| Formula | Symmetry | System | Theory | Remark | Surface energy [J/m2] |
|---|---|---|---|---|---|
| Al$_6$Fe$_5$ | No. 71 | (123) surface | r2SCAN | - | 1.68 |
| PbLi$_2$GeS$_4$ | No. 121 | (001) surface | r2SCAN+rVV10 | - | 0.60 |
| Ga$_3$CuIr$_4$ | No. 139 | (116) surface | r2SCAN | - | 1.94 |
| Co$_2$ErSi$_2$ | No. 139 | (103) surface, ISPIN = 1 | r2SCAN | - | 2.00 |
| Na2UTe2O10 | C2/m | (100) surface, ending in Na over O | r2SCAN | - | 0.36 |
| CuNaCs$_3$SiAs$_3$ | No. 174 | (10$\bar{1}$1) surface | r2SCAN+rVV10 | may be polar | 0.40 |
| BaBS$_3$ | No. 14 | (100) surface | r2SCAN | - | 0.33 |
| CdBe$_4$Te$_5$ | No. 119 | (100) surface, 4.1 Å thin film | PBEsol | - | 0.35 |